Calculated properties

We ran r²SCAN on Fe₃RhIr₆ in P2₁/m and found that its closest Fe–Ir contact distance is 2.60 Å, its Ir–Ir nearest-neighbor distance is 2.67 Å and its Rh–Rh nearest-neighbor distance is 2.68 Å. We ran r²SCAN on potassium tetrafluoroargentate(II) in P2₁/c and found that its largest phonon frequency in the Brillouin zone is 452 cm⁻¹, its zone-center wavenumber ν_LO of the highest longitudinal mode is 452 cm⁻¹, its arithmetic mean of the phonon frequencies is 194 cm⁻¹, its first-moment Debye temperature is 371 K, its maximum phonon gap is 57 cm⁻¹ and its zero-point energy (ZPE) is 36.0 meV per atom. When Y₆As₂Te₃Se in C2/m is calculated with r2SCAN+rVV10, the C44 is 77.8 GPa, the C55 is 39.2 GPa, the C66 is 32.4 GPa, the C15 is 20.2 GPa, the C25 is -11.9 GPa and the C35 is -9.6 GPa. When the ScIr/AlN(0001) interface is calculated with r2SCAN with HSE06 band edges (remark: this method failed its lab check), the barrier height Φ_Bn is 2.39 eV and the barrier height Φ_Bp is 3.22 eV.